Simulation summary

## indium nitrate (Cc, monoclinic)
r2SCAN results
elastic constant (C46): -7.9 GPa

## Sc3As2 (P4/m, tetragonal)
r2SCAN results
log moment slope with log volume: 1.29
hydrostatic bulk modulus: 84.0 GPa

## Ba7Mo4Tc4O24 (P-43m, cubic), double counting: fixed, bands: r2scan, kelvin: 600
r2SCAN+DMFT at 600 K with a fixed double counting results
magnetic ions' share of the states at the poorer edge of the gap by DMFT, taken as 0 if there is no gap or a wide band sets it: 0.00 %

## Ca3Ir7B2 (R-3m, rhombohedral)
r2SCAN results
shear modulus: 67.8 GPa
Young's modulus: 182 GPa
Poisson ratio: 0.34
density: 13.1 g/cm³
hydrostatic bulk modulus: 196 GPa
universal anisotropy index: 0.73

## vanadium antimonate (I4_1md, tetragonal)
r2SCAN+U and HSE06 results
remark: signs depend on the cell's orientation
piezoelectric strain coefficient (d15): -1.5 pC/N
piezoelectric strain coefficient (d31): 0.0 pC/N
piezoelectric strain coefficient (d33): 0.4 pC/N

## NaAg2OsBr8 (P2/m, monoclinic)
r2SCAN+rVV10 results
exfoliation energy: 14.8 meV/Å²
exfoliation energy: 68 meV/atom
layer ionisation energy: 6.39 eV

## Pm-3m Pd3Sn(100) on I4/mmm SnF4(001)
r2SCAN+rVV10 with HSE06 band edges results
remark: this method failed a lab check: a barrier's change between two metals on one substrate
electron barrier: 0.00 eV
hole barrier: 5.54 eV

## LaY4Se6 (Cmcm, orthorhombic)
r2SCAN+rVV10 results
resistivity times mean free path along worst axis: 134 ×10⁻¹⁶ Ω m²

## NbCo4Ge5 (P4/mmm, tetragonal)
PET-OMat-S (machine-learned potential) results
remark: without LO-TO splitting
top optical phonon: 233 cm⁻¹

## Na2LiBe2F7 (P-421m)
r2SCAN results
remark: signs depend on the cell's orientation
electrons' part of the Pockels coefficient (r41): -0.02 pm/V
electrons' part of the Pockels coefficient (r63): -0.02 pm/V

## Zn3GaAlSe6 (R3, rhombohedral), temp. 600 K
r2SCAN results
lattice thermal conductivity within one 100 nm grain (a): 1.7 W/(m K)
lattice thermal conductivity within one 100 nm grain (b): 1.7 W/(m K)
lattice thermal conductivity within one 100 nm grain (c): 1.9 W/(m K)

## La3Ni2S6 (I4/mmm, tetragonal), +2.4% biaxial (001) strain at constant perpendicular cell length
LDA results
density of states within about 0.4 eV of the Fermi level: 0.650 states/eV per atom

## AuAsS (Pca21), -1.5% biaxial strain in the (001) plane
HSE06+D3 results
calculated smallest direct gap: 1.223 eV
energy relative to the unstrained cell: 3.789 meV/atom
mean in-plane stress, positive in tension: -1.857 GPa

## BaMg2Ga2N4 (Cm, monoclinic)
r2SCAN results
elastic constant (C44): 85.1 GPa
elastic constant (C55): 92.7 GPa
elastic constant (C66): 88.1 GPa
elastic constant (C15): 7.7 GPa
elastic constant (C25): 1.5 GPa
elastic constant (C35): -10.2 GPa

## RbAuI3 (C2/m, monoclinic)
optB86b-vdW results
energy of formation: -0.7 eV per atom

## RbInGeCl6 (P-1, triclinic)
r2SCAN results
density: 3.05 g/cm³
energy above competing phases: 13 meV/atom
cohesive energy: 3.09 eV/atom

## Ti3S (Cmcm, orthorhombic)
r2SCAN results
bulk modulus: 149 GPa

## La4AuC (C2/c, monoclinic)
r2SCAN results
field gradient Vzz (C): -0.77 ×10²¹ V/m²
field gradient's asymmetry (C): 0.13

## YAg3F6 (R-3c, rhombohedral)
r2SCAN results
energy above hull: 113 meV/atom
cohesive energy: 4.18 eV/atom
density: 5.43 g/cm³

## ZnAlON (Pna21)
HSE06 results
lattice thermal conductivity along a at 300 K by the Boltzmann equation in HSE06: 15.17 W/(m K)
lattice thermal conductivity along b at 300 K by the Boltzmann equation in HSE06: 15.20 W/(m K)
lattice thermal conductivity along c at 300 K by the Boltzmann equation in HSE06: 19.64 W/(m K)
free path beyond which half of the heat is carried at 300 K by the Boltzmann equation in HSE06: 203.7 nm
mean lattice thermal conductivity with one isotope of each element at 300 K by the Boltzmann equation in HSE06: 16.99 W/(m K)
share of the heat-carrying phonons' scattering that is by four-phonon collisions at 300 K by the Boltzmann equation in HSE06: 7.4 %

## MgHfCo2 (Fm-3m, cubic)
r2SCAN with spin–orbit coupling results
orbital moments (spins along c, Co): 0.063 μB
orbital moments (spins along a, Co): 0.047 μB

## Hf5C4N (C2/m, monoclinic), neutral point defect V_{Hf} (next to 4 C and 2 N), supercell of 30 atoms
r2SCAN+D3(BJ)-ATM results
density of states within about 0.4 eV of the Fermi level: 0.209 states/eV per atom

## Ba3Mn2As2Te2 (I4/mmm, tetragonal)
HSE06 results
calculated least direct gap: 1.39 eV
calculated band gap with spin-orbit coupling: 1.21 eV

## ordered Mg0.75Hg0.25Te (P-43m, cubic), temp. 300 K
r2SCAN+rVV10 results
frequency below which heat is carried (50%): 37 cm-1
frequency below which heat is carried (90%): 74 cm-1

## Ru2Sn13 (P-1, triclinic)
r2SCAN results
resistivity times mean free path along worst axis: 36.3 ×10⁻¹⁶ Ω m²

## K5H4F (Immm, orthorhombic)
PBEsol+D3 results
energy of formation: -0.9 eV per atom

## Li3Pm2TmSe6 (C2/m, monoclinic)
r2SCAN results
electron density of states mass: 1.2 m_e
effective density of conduction states at 300 K: 3.1e+19 per cm³
distance to the next conduction band: 0.42 eV
hole mass: 0.76 m_e
hole density of states mass: 1.9 m_e
effective density of valence states at 300 K: 6.5e+19 per cm³

## Ca3MgPd8 (R3m, rhombohedral)
r2SCAN results
colour CIELAB (L*): 80
colour CIELAB (a*): 1
colour CIELAB (b*): 6
colour CIELAB (C*): 6

## C2/c Al2Ge2O7(100) on P-1 In4Sn3O12(001)
r2SCAN+rVV10 with HSE06 band edges results
valence offset (film less substrate): 0.93 eV
conduction offset (film less substrate): 3.81 eV

## Mg6AuZn2 (P-3m1, trigonal)
r2SCAN results
states at Fermi level with spin-orbit coupling: 0.28 per eV per atom

## La2AlGe2 (C2/m, monoclinic)
r2SCAN results
reflectance (450 nm): 47 %
reflectance (550 nm): 47 %
reflectance (633 nm): 48 %
reflectance (650 nm): 48 %

## K2YBiTe4 (P2/m, monoclinic)
r2SCAN+rVV10 results
volume: 36 Å³ per atom